Simulation summary

formula  symmetry  theory  elastic constant C<sub>11</sub> [GPa]  elastic constant C<sub>12</sub> [GPa]  elastic constant C<sub>13</sub> [GPa]  elastic constant C<sub>33</sub> [GPa]  elastic constant C<sub>44</sub> [GPa]
Sc<sub>4</sub>Ni<sub>2</sub>Al  #194  r2SCAN  134  66.5  62.3  146  36.7